Crystal; Symmetry; Functional; Remark; Energy of mixing from WAlO4 and WAlS4 in the Cmmm structure [meV/atom]
W2Al2S5O3; No. 44; r²SCAN; doubtful: the cell and its end members may not have kept one structure; 74.33